With r²SCAN, we obtain for monoclinic K3Ca(PO4)2 [C2/m] a mean Bader basin volume (K) of 18.8 Å³, a mean Bader basin volume (Ca) of 11.5 Å³, a mean Bader basin volume (P) of 2.8 Å³ and a mean Bader basin volume (O) of 16.7 Å³.
With r²SCAN+rVV10, we obtain for the (100) monoclinic SrV3O8 surface [C2/m] (12.9 Å thick) a surface electron affinity of 4.98 eV.
With r²SCAN, we obtain for tetragonal Ni12CuSb3 [P4/mmm] a states at the Fermi level per eV per atom of its element (Ni 3d) of 0.43, a states at the Fermi level per eV per atom of its element (Cu 3d) of 0.15, a states at the Fermi level per eV per atom of its element (Sb 5s) of 0.017 and a states at the Fermi level per eV per atom of its element (Sb 5p) of 0.19.
With r²SCAN, we obtain for orthorhombic Cu2HgGeS2Te2 [Fmm2] a lowest optical phonon at the zone centre (negative if imaginary) of 18.11 cm⁻¹.
With r²SCAN+U+rVV10, we obtain for KCuCrCl6 [C2] a mean Bader basin volume (K) of 21.5 Å³, a mean Bader basin volume (Cu) of 10.5 Å³, a mean Bader basin volume (Cr) of 9.1 Å³ and a mean Bader basin volume (Cl) of 29.8 Å³.
With r²SCAN, we obtain for rhombohedral PdNb3S6 [R-3] a field gradient Vzz (S) of 4.37 ×10²¹ V/m², a field gradient's asymmetry (S) of 0.10, a quadrupole coupling size (S) of 7.34 MHz and a highest NQR line (S) of 3.68 MHz.
With HSE06, we obtain for Zn_Al (site 3 of 3) in orthorhombic Sc2InAl3N6 [Pmm2] (1 of 12 replaced) a substitution energy of 4.53 eV.
Calculations on the (001) tetragonal HfTi2Ni4Sb4 surface [I-42m] (terminated by half a plane of Ni over Sb, from the bulk band edges) with HSE06 yield a surface electron affinity of 3.64 eV.
Calculations on hexagonal Y3Au2CuAl3 [P-62m] with r²SCAN yield a phonon-limited resistivity at 300 K of 25.8 μΩ cm.
Calculations on O on S's site in HP2-SiS2 [P21/c] (site 4e at 0.41 0.14 0.58, in the growth that favours it most) with r²SCAN with HSE06 band edges yield a formation energy with Fermi level at valence band top (charge 0) of 0.53 eV.
Calculations on ZrHg [P4/mmm] with r²SCAN yield a sizes of spin moments (with spin-orbit coupling, Zr) of 0.50 μB.
Calculations on hexagonal Zr2TaCu6 [P6/mmm] with r²SCAN yield an electrons per atom (filled shells, Zr 4d) of 3.4, a band centre from the Fermi level (filled shells, Zr 4d) of -2.14 eV, an electrons per atom (filled shells, Ta 5d) of 4.3, a band centre from the Fermi level (filled shells, Ta 5d) of -2.41 eV, an electrons per atom (filled shells, Cu 3d) of 9.7 and a band centre from the Fermi level (filled shells, Cu 3d) of -3.27 eV.
Calculations on orthorhombic Sc2ZrAl3 [Imma] with r²SCAN yield an electrons per atom (filled shells, Sc 3d) of 1.9, a band centre from the Fermi level (filled shells, Sc 3d) of -1.63 eV, an electrons per atom (filled shells, Zr 4d) of 3.2, a band centre from the Fermi level (filled shells, Zr 4d) of -1.78 eV, an electrons per atom (filled shells, Al 3p) of 2.4 and a band centre from the Fermi level (filled shells, Al 3p) of -2.59 eV.
Calculations on the (001) monoclinic NdCuTe2 surface [P21/c] with r²SCAN+rVV10 yield a surface energy of 0.59 J/m².
With r²SCAN with HSE06 band edges, we obtain for OsB2 in contact with Si(100) (remark: this method failed its lab check) an electron barrier of 0.52 eV and a hole barrier of 0.60 eV.
With r²SCAN, we obtain for orthorhombic Sr3Rh4Si4 [Immm] a unscreened plasma energy of free electrons of 3.29 eV, a least unscreened plasma energy over polarisations of 1.88 eV, a lowest plasmon of 14.51 eV, a plasmonic quality −ε1/ε2 at 633 nm of 0.15, a sunlight absorbed by an opaque piece of 43 % and a daylight through a 10 nm film of 33 %.